Calculated properties

DFT-r2SCAN gives AlB4P4Sb [#82] a unit cell volume (20 atoms) of 287.4 Å³. GFN1-xTB (tight binding) predicts that RuO2 [P42/mnm] has a unit-cell volume (Z = 2) of 63.32 Å³. DFT-r2SCAN predicts that PdTe3Se2 [#10] has a conventional cell volume of 164.8 Å³ and a number of formula units Z of 1. MACE-MPA-0 (machine-learned potential) predicts that AlSc3O6 [R3] has a volume of the unit cell (hexagonal axes) of 331.8 Å³ and a number of formula units Z of 3.